Calculated properties

According to r2SCAN, with independent particles, YCuC (P42/mmc) (gap: HSE06) has a thickness for OD 3 at 193 nm of 70 nm, a film n at 193 nm of 1.77 and an imaginary refractive index k of the film at 193 nm of 1.54.